Simulation summary

## TaDyO4 (P2/c)
PBEsol+U results
remark: not the ground state
magnetic moment: 5.00 μB/formula unit

## AlGaN2 (Pna21)
GGA-PBE results
total magnetic moment: 0.00 μB per formula unit

## Cu2O (Fd-3m)
r²SCAN+U results
magnetic moment per formula unit: 0.00 μB

## IrMn3Sc2 (P63/mmc)
r²SCAN results
remark: the magnetic order is undecided
net moment: 0.00 μB/formula unit

## CrAlS3 (Cmc21)
r²SCAN+rVV10 results
net magnetic moment: 3.0 μB/formula unit

## HfSrNaSbO6 (F-43m)
r²SCAN results
magnetic moment: 0.00 μB/formula unit

## NiCo2Cu3 (P-3m1)
GGA-PBEsol results
remark: another spin order may be lower
total spin moment per formula unit: 3.47 μB

## NiSrBN (P4/nmm)
r²SCAN results
total spin moment: 0.00 μB/formula unit

## Ba2Ca2Sb2O (I4/mmm)
r²SCAN+rVV10 results
magnetic moment: 0.00 μB per formula unit

## Ir2NpSi2 (P4/nmm)
GGA-PBEsol results
remark: not the ground state
magnetic moment per formula unit: 3.46 μB

## Ge6Ir4Te3Se3 (R-3)
r²SCAN+rVV10 results
magnetic moment: 0.00 μB per formula unit

## RbLiCrCl6 (C2)
r²SCAN+U+rVV10 results
magnetic moment: 2.00 μB per formula unit

## ZrCdO3 (R-3)
r²SCAN results
magnetic moment: 0.00 μB/formula unit

## InOsLa3 (Pm-3m)
r²SCAN results
net moment: 0.00 μB/formula unit

## CrNiAc2O6 (C2/m)
r²SCAN+U results
magnetic moment per formula unit: 4.0 μB

## ScGe3N5 (P21/m)
r²SCAN results
total magnetic moment: 0.00 μB per formula unit

## Cu3BiPb2O7 (Pmmm)
r²SCAN results
total spin moment: 0.00 μB per formula unit

## Pb4AuK3 (Pmmn)
r²SCAN+rVV10 results
net magnetic moment: 0.00 μB/formula unit

## ZnTeO4 (F-43m)
r²SCAN results
total spin moment: 0.00 μB/formula unit

## Ni2P (Fm-3m)
r²SCAN results
magnetic moment: 0.00 μB/formula unit

## Rh2ThGe2 (I4/mmm)
r²SCAN results
net magnetic moment: 0.00 μB per formula unit

## Ga3Zr2C4 (P63/mmc)
r²SCAN results
total magnetic moment: 0.00 μB per formula unit

## RuHg7As8P8 (P1)
r²SCAN+rVV10 results
net moment per formula unit: 0.00 μB

## VHfP2 (Imm2)
GGA-PBE results
remark: another spin order may be lower
net moment: 0.55 μB/formula unit